Calculated properties

Formula	Space group	Method	Result
rock salt uranium monoantimonide	-	PET-OMat-S (machine-learned potential)	unit-cell volume (Z = 4) 240.4 Å³; volume per atom 30.05 Å³
Ti$_2$MoAlC$_2$	#186	HSE	unit cell volume (Z = 2) 146.0 Å³; volume per atom 12.17 Å³
BiAlO$_3$	#8	r²SCAN	unit-cell volume 119.2 Å³; number of atoms in the cell 10
Sr$_2$Mg$_3$InAg$_2$	#107	GGA-PBEsol	unit-cell volume 399.8 Å³; number of formula units Z 2; volume per atom 24.98 Å³
ULa$_2$O$_6$	#164	HSE	unit cell volume (Z = 1) 129.0 Å³
Cu$_2$AuZn$_3$	#123	GGA-PBEsol	volume of the conventional unit cell (Z = 1) 80.00 Å³; volume per atom 13.33 Å³
RePtB$_2$	#166	GGA-PBE	unit cell volume (hexagonal axes) 266.9 Å³; number of formula units Z 6; volume per atom 11.12 Å³
BaZnAsH	#129	GGA-PBEsol	unit cell volume (Z = 2) 162.7 Å³; volume per atom 20.34 Å³
Zn$_2$GaAl$_3$O$_8$	#166	GGA-PBEsol	cell volume (hexagonal axes) 407.9 Å³; number of formula units Z 3; volume per atom 9.712 Å³
ErMn$_2$	#194	r²SCAN	cell volume V 233.4 Å³; number of formula units Z 4
Cs3CmF6	P21/c	r²SCAN	unit cell volume (20 atoms) 497.2 Å³; volume per atom 24.86 Å³
ordered In$_{0.5}$Sc$_{0.5}$N	#59	PET-MAD-S 1.6 (machine-learned potential)	cell volume V (8 atoms) 95.43 Å³; volume per atom 11.93 Å³